Computed values

crystal  symmetry  method  conventional cell volume [Å³]  number of atoms in the cell
In₂Mg₆N  P4/mmm  PBEsol  170.5  9